Bi2In2Se5 (P-3m1), electrons by r²SCAN+SOC (remark: The undoped crystal's own electrons and holes change the coefficient by 10 μV/K or more up to 10²¹ per cm³ at 300 K, up to 10²¹ at 600 K and up to 10²¹ at 900 K, and the second set's often at heavier doping and lower temperature too. Those values, of which some even have their sign reversed, hang on the overlap, and on giving electrons and holes the same relaxation time. r2SCAN can close a real gap. HSE06 gives these bands no gap) => thermopower S with 1e+18 carriers/cm³ at 300 K 6 μV K⁻¹, thermopower S with 1e+19 carriers/cm³ at 300 K 6 μV K⁻¹, thermopower S with 1e+20 carriers/cm³ at 300 K 1 μV K⁻¹, thermopower S with 1e+21 carriers/cm³ at 300 K -28 μV K⁻¹
Sr$_2$Pd$_4$AgGe$_3$ (P-4m2, #115) by r²SCAN => 400–700 nm absorption cross section per volume of a sphere in water in the small-particle limit 32 μm²/μm³, 700–1350 nm absorption cross section per volume of a sphere in water in the small-particle limit 5.8 μm²/μm³
Cu$_2$CdSnTe$_3$S (Cm, #8) by HSE06 => heat of formation -0.37 eV atom⁻¹
Sr2BiInSe5 (Cmc21), (010) surface, ending in Se over Se, from the bulk band edges by r²SCAN+rVV10 => surface IP 5.96 eV
Hf$_3$Co$_2$IrGa$_3$ (P-62m, #189) by r²SCAN => DOS at the Fermi level 0.67 per eV per atom
BaMgSb (I4/mmm, #139) by SCAN => theoretical E$_g$ 0.00 eV
Ni$_4$BP (P4/mmm, #123) by r²SCAN => 400–700 nm absorption cross section per volume of a sphere in water in the small-particle limit 19 μm²/μm³, 700–1350 nm absorption cross section per volume of a sphere in water in the small-particle limit 5.1 μm²/μm³
MnFePd$_4$ (Cmmm, #65) by r²SCAN => DOS at the Fermi level 0.48 per eV per atom